* neodymium nickel lead antimonide (Nd₄Ni₂PbSb₃) (No. 25): DFT (r2SCAN) (remark: 4f moments left out) magnetic moment 0.00 μB per formula unit
* yttrium chromite (No. 62): DFT-PBE magnetic moment 0.00 μB per formula unit
* Ir₂PtBe intermetallic (No. 99): DFT (r2SCAN) (remark: the magnetic order is undecided) magnetic moment 0.00 μB per formula unit
* Re₂Pd₂Ag intermetallic (No. 164): DFT (r2SCAN) magnetic moment 0.00 μB per formula unit